DFT results

compound, space group, method, result
Y3Au2Ga, P4/mmm, mBEEF, unit cell volume (Z = 1) 138.2 Å³
ZrLiRbF6, "P312, No. 149", DFT (PBEsol), volume of the conventional unit cell (Z = 1) 153.7 Å³
AuBaP, "I-4m2, No. 119", AM05, cell volume (12 atoms) 300.2 Å³
YLiK2I6, "R3, No. 146", PET-MAD-S 1.6 (machine-learned potential), "volume of the conventional unit cell (hexagonal axes, Z = 3) 1224 Å³; volume per atom 40.78 Å³"
PdPtCu, I4mm, DFT (r2SCAN), unit-cell volume 83.64 Å³; number of formula units Z 2
AlGaP2, "P-4m2, No. 115", SevenNet-l3i5 (machine-learned potential), volume of the conventional unit cell 83.29 Å³; number of formula units Z 1; volume per atom 20.82 Å³
Al2OsFe5, "P42/mcm, No. 132", DFT (r2SCAN), volume of the conventional unit cell (16 atoms) 199.5 Å³
AlIn4As5, "R3m, No. 160", BEEF-vdW, unit-cell volume (hexagonal axes) 865.1 Å³; number of formula units Z 3; volume per atom 28.84 Å³
ZnSbAsO6, P312, DFT (r2SCAN), unit cell volume 97.11 Å³; number of formula units Z 1; volume per atom 10.79 Å³
Au3Pt, "P-6m2, No. 187", DFT (r2SCAN), volume of the conventional unit cell (4 atoms) 67.72 Å³
PoSbBr, "P3m1, No. 156", rVV10, unit cell volume 104.3 Å³; number of formula units Z 1
WMoS2Se2, "P3m1, No. 156", PBE+D3(BJ), conventional cell volume 110.9 Å³; number of formula units Z 1
Pb2HfSe4, I4/mmm, hybrid DFT (HSE06), unit-cell volume 402.2 Å³; number of atoms in the cell 14; volume per atom 28.73 Å³
ordered ScSb2O4Br0.5Cl0.5, "I4/mmm, No. 139", DFT (r2SCAN), volume of the unit cell 481.1 Å³; number of atoms in the cell 32
Si3CGe2, "I-4m2, No. 119", PET-OMAD-S (machine-learned potential), unit cell volume (12 atoms) 203.1 Å³
Sr8PbCu7F32, Immm, r2SCANh, cell volume 1391 Å³; number of formula units Z 2
ZnCu2AsS4, "I-42m, No. 121", PET-OMAD-S (machine-learned potential), volume of the unit cell (16 atoms) 300.7 Å³
Al5Cu2Ni2Pt, "P3m1, No. 156", SevenNet-l3i5 (machine-learned potential), unit cell volume 144.2 Å³; number of formula units Z 1
SrLi6Si4, "R-3c, No. 167", DFT (r2SCAN), "unit-cell volume (hexagonal axes, Z = 6) 1212 Å³"
Nb5MoCo4, P4/mmm, MACE-MPA-0 (machine-learned potential), volume of the conventional unit cell 149.2 Å³; number of formula units Z 1; volume per atom 14.92 Å³
V3HfSi2C6, "P3m1, No. 156", optB88-vdW, volume of the conventional unit cell (Z = 1) 142.2 Å³
ordered Mg0.5Zn0.5Se, "P63mc, No. 186", MACE-MPA-0 (machine-learned potential), cell volume 204.0 Å³; number of atoms in the cell 8; volume per atom 25.50 Å³
CaO, -, revPBE+D3(BJ), volume of the conventional unit cell (8 atoms) 109.2 Å³
Ba2Pt3Sn5, Ibam, DFT (r2SCAN), cell volume V 1018 Å³; number of formula units Z 4; volume per atom 25.45 Å³